{"formula": "In₃Ga₂Al₂N₇", "sg": "#119", "xc": "LDA", "directionally averaged hole effective mass (harmonic mean) [m0]": 0.378}
{"formula": "KLaIn2I6", "sg": "R3", "xc": "r2SCAN", "directionally averaged hole effective mass (harmonic mean) [m0]": 0.891}
{"formula": "Cs3AuGe4", "sg": "Pmmn", "case": "-1.5% uniaxial strain along [010], other dimensions held", "xc": "PBEsol", "remark": "doubtful", "directionally averaged hole effective mass (harmonic mean) [m0]": 0.406}
{"formula": "Cu₂Ga₂SeTe₃", "sg": "#5", "xc": "r2SCAN+SOC", "directionally averaged hole effective mass (harmonic mean) [m0]": 0.156}
{"formula": "Cs₂Na₂HfSe₄", "sg": "#21", "xc": "AM05", "directionally averaged hole effective mass (harmonic mean) [m0]": 1.488}
{"formula": "Na2AlH5", "sg": "P4/mmm", "case": "+3.6% biaxial strain in the (110) plane", "xc": "LDA", "directionally averaged hole effective mass (harmonic mean) [m0]": 0.831, "median ħω of optical transitions [eV]": 6.459, "strain-induced change in total energy [meV atom⁻¹]": 4.318, "mean biaxial stress (tension positive) [GPa]": 1.873}
{"formula": "BaSrBi2B2S8", "sg": "Cm", "xc": "LDA", "directionally averaged hole effective mass (harmonic mean) [m0]": 0.558}
{"formula": "CsLuCl2Br2", "sg": "R3m", "xc": "AM05", "directionally averaged hole effective mass (harmonic mean) [m0]": 1.787}
{"formula": "corundum-type In₂O₃", "sg": "#167", "case": "+4.5% shear strain between [1-100] and [11-20]", "xc": "HLE16", "remark": "doubtful", "directionally averaged hole effective mass (harmonic mean) [m0]": 1.955}
{"formula": "NaBiSe₂", "sg": "#160", "xc": "r2SCAN-L", "directionally averaged hole effective mass (harmonic mean) [m0]": 0.819}
{"formula": "InGa₂AlP₄", "sg": "#82", "xc": "PBEsol", "directionally averaged hole effective mass (harmonic mean) [m0]": 0.236, "shear modulus (VRH average) [GPa]": 44.84, "isotropic Young's modulus in the Voigt–Reuss–Hill (VRH) scheme [GPa]": 113.4, "elastic tensor component C11 [GPa]": 122.0, "elastic tensor component C12 [GPa]": 60.00}
{"formula": "MgCuAgSiSe4", "sg": "I-4", "xc": "r2SCAN+SOC", "directionally averaged hole effective mass (harmonic mean) [m0]": 0.401}
{"formula": "C4OS5", "sg": "Pc", "xc": "r2SCAN+D4", "directionally averaged hole effective mass (harmonic mean) [m0]": 1.925}
{"formula": "Rb₂Ca₂H₄ClF", "sg": "#139", "xc": "SG4", "directionally averaged hole effective mass (harmonic mean) [m0]": 0.793}
{"formula": "Ca₃Mg₂Cu₂As₄", "sg": "#164", "xc": "TASK", "directionally averaged hole effective mass (harmonic mean) [m0]": 0.192}
{"formula": "SbGaO₃", "sg": "#62", "xc": "PBEsol", "remark": "doubtful", "directionally averaged hole effective mass (harmonic mean) [m0]": 1.291}
{"formula": "BeCaSnSiP₄", "sg": "#82", "xc": "MGGAC", "remark": "doubtful", "directionally averaged hole effective mass (harmonic mean) [m0]": 0.686}
{"formula": "C22H32Se4", "sg": "P-1", "case": "on the lattice of C22H32S4", "xc": "r2SCAN+D3(BJ)", "directionally averaged hole effective mass (harmonic mean) [m0]": 1.352}
{"formula": "InLiO₂", "sg": "#194", "case": "on the lattice of YLiO2", "xc": "SCAN", "remark": "doubtful", "directionally averaged hole effective mass (harmonic mean) [m0]": 2.042}
{"formula": "C2H6Br5SeTa", "sg": "Cmc21", "xc": "r2SCAN+rVV10", "directionally averaged hole effective mass (harmonic mean) [m0]": 2.280}
{"formula": "SrMg₂Te₃", "sg": "#164", "xc": "WC", "directionally averaged hole effective mass (harmonic mean) [m0]": 0.285}
{"formula": "LaYSn₂Sb₂O₁₂", "sg": "#157", "case": "+2.25% biaxial strain in the (0001) plane", "xc": "TPSS", "remark": "doubtful", "directionally averaged hole effective mass (harmonic mean) [m0]": 3.804}
{"formula": "SrZrF₆", "sg": "#225", "xc": "LDA", "remark": "doubtful", "directionally averaged hole effective mass (harmonic mean) [m0]": 5.774}
{"formula": "Na₂InBiI₆", "sg": "#146", "xc": "LDA", "directionally averaged hole effective mass (harmonic mean) [m0]": 0.727}
{"formula": "BaSr₂O₃", "sg": "#12", "xc": "r2SCAN+D4", "remark": "doubtful", "directionally averaged hole effective mass (harmonic mean) [m0]": 1.192}
{"formula": "SnS₂", "case": "nanosheet, -1.2% biaxial strain in its plane", "xc": "LDA", "directionally averaged hole effective mass (harmonic mean) [m0]": 0.421, "strain-induced change in total energy [meV atom⁻¹]": 3.797, "average in-plane stress σ2D (+ tensile, − compressive) [N/m]": -1.235}
{"formula": "ZnSiN₂", "sg": "#160", "xc": "LDA", "directionally averaged hole effective mass (harmonic mean) [m0]": 0.662}
{"formula": "C₁₈H₁₆S₂", "sg": "#14", "xc": "r2SCAN+rVV10", "remark": "doubtful", "directionally averaged hole effective mass (harmonic mean) [m0]": 2.720}
{"formula": "NaLi₂AcP₂", "sg": "#164", "xc": "PBEsol", "directionally averaged hole effective mass (harmonic mean) [m0]": 0.436, "shear modulus (VRH average) [GPa]": 42.28, "isotropic Young's modulus in the Voigt–Reuss–Hill (VRH) scheme [GPa]": 100.2, "elastic tensor component C11 [GPa]": 113.5, "elastic tensor component C12 [GPa]": 25.60}
{"formula": "CdAl₄SbAs₃Se", "sg": "#6", "case": "+2.25% biaxial strain in the (100) plane", "xc": "mBEEF", "directionally averaged hole effective mass (harmonic mean) [m0]": 0.305}
{"formula": "Au₃VS₂Te₂", "sg": "#35", "xc": "mBEEF", "directionally averaged hole effective mass (harmonic mean) [m0]": 0.333}
{"formula": "Zn₂SeO", "sg": "#115", "xc": "MVS", "remark": "doubtful", "directionally averaged hole effective mass (harmonic mean) [m0]": 0.697}